Calculated properties

crystal & space group & theory & result \\
\hline
HgZn2SSe2 & Imm2 & GGA-PBE & volume of the unit cell (12 atoms) 295.5 Å³ \\
orthorhombic CuGeZr & No. 62 & r²SCAN & volume of the unit cell (Z = 4) 193.3 Å³ \\